Simulation summary

[r2SCAN+rVV10] InTl2RbBr6 [R-3]: cell volume per atom = 36 Å³/atom